First-principles data

Compound; Symmetry; Case; Method; Computed E_gap [eV]
monoclinic Sr3SeO6; #9; -; HSE; 4.4
hexagonal CsScTe2; #194; -; r²SCAN; 1.2
hexagonal LaVGe3; #194; -; r²SCAN; 0.0
Au3SnSb3; P-1; -; r2SCAN+rVV10; 0.0
rhombohedral ordered Cd0.25Zn0.75Te; #160; (11-20) face, 10.9 Å thick layer; GGA-PBEsol; 1.6
monoclinic YAu3O3; #5; -; r²SCAN; 0.0
Zr4CoGa3; Pmm2; -; r²SCAN; 0.0
monoclinic Cu2SiTe3; #9; -; r2SCAN+rVV10; 0.4